crystal; space group; method; molar heat capacity Cp at room temperature using the PBEsol functional [J/(mol K)]
Hf1 Pa1 Tc2; Fm-3m, No. 225; PBEsol, quasi-harmonic to first order, at constant pressure; 100.4
C3 Mo2 Sn1 Ti2; P3m1, No. 156; PBEsol, quasi-harmonic to first order, at constant pressure; 156.8
As3 Mo1 Rb1 Re2; P2_1/m, No. 11; PBEsol, quasi-harmonic to first order, at constant pressure, with the electrons' part, if any; 168.0
Cu1 O2 Tb1; R-3m, No. 166; PBEsol, quasi-harmonic to first order, at constant pressure, with the electrons' part, if any; 82.4
NaMgHgBi; F-43m; PBEsol, quasi-harmonic to first order, at constant pressure, with the electrons' part, if any; 101.6
BaCu6P2; P4/mmm; PBEsol, quasi-harmonic to first order, at constant pressure, with the electrons' part, if any; 216.9
Au1 Hg1 Yb1; P-62m, No. 189; PBEsol, quasi-harmonic to first order, at constant pressure, with the electrons' part, if any; 78.3
Bi2 Na3 Nd1; P-3m1, No. 164; PBEsol, quasi-harmonic to first order, at constant pressure; 152.4
Pa1 Pb1 Rh1; F-43m, No. 216; PBEsol, quasi-harmonic to first order, at constant pressure, with the electrons' part, if any; 76.2
Ba1 S2 Sn1; P2_1/c, No. 14; PBEsol, quasi-harmonic to first order, at constant pressure, with the electrons' part, if any; 96.4
fluorite-type scandium dihydride (ScH2); Fm-3m, No. 225; PBEsol, quasi-harmonic to first order, at constant pressure; 31.5
Ho1 Na1 O2; R-3m, No. 166; PBEsol, quasi-harmonic to first order, at constant pressure; 87.2
LuNbC2; R-3m; PBEsol, quasi-harmonic to first order, at constant pressure, with the electrons' part, if any; 77.2
L12 PaIr3; -; PBEsol, quasi-harmonic to first order, at constant pressure; 98.8
Mg2 Mo5 N9 Zn2; R3m, No. 160; PBEsol, quasi-harmonic to first order, at constant pressure, with the electrons' part, if any; 324
Ho1 Ru2 Si2; I4/mmm, No. 139; PBEsol, quasi-harmonic to first order, at constant pressure, with the electrons' part, if any; 112.5
Na2H(BH4); Pmc21; PBEsol, quasi-harmonic to first order, at constant pressure; 118.4
Ge3 Ho1 Pd5; Amm2, No. 38; PBEsol, quasi-harmonic to first order, at constant pressure, with the electrons' part, if any; 225.9
As4 Sc1 Zr3; P4/mmm, No. 123; PBEsol, quasi-harmonic to first order, at constant pressure; 192.8
ordered K0.5Li0.5MgH3; P-31m, No. 162; PBEsol, quasi-harmonic to first order, at constant pressure; 67.0
LuPdAs; P-62m; PBEsol, quasi-harmonic to first order, at constant pressure, with the electrons' part, if any; 74.4
chalcopyrite CaGeN2; -; PBEsol, quasi-harmonic to first order, at constant pressure, with the electrons' part, if any; 75.6
Al1 Pb3 Zr5; P6_3/mcm, No. 193; PBEsol, quasi-harmonic to first order, at constant pressure, with the electrons' part, if any; 220.5
Ca1 P2 Ru2; I4/mmm, No. 139; PBEsol, quasi-harmonic to first order, at constant pressure, with the electrons' part, if any; 112.5